Crystal, Symmetry, Method, Distance to the convex hull [meV atom⁻¹], Cohesion energy [eV atom⁻¹], DOS at the Fermi level [per eV per atom], γ_band [mJ/(mol K²)], Theoretical density [g/cc], Formation energy per atom including spin-orbit coupling [eV atom⁻¹]
Y11Ir5O28, P1, r2SCAN, 7, 6.43, 0.12, 12.8, 7.09, -2.793